aluminum vanadate (I-4m2, tetragonal) / CHGNet 0.3.0 (machine-learned potential) / volume of the conventional unit cell 126.1 Å³ / number of formula units Z 2
niobium diboride (Cmmm, orthorhombic) / PBEsol / volume of the conventional unit cell (6 atoms) 54.67 Å³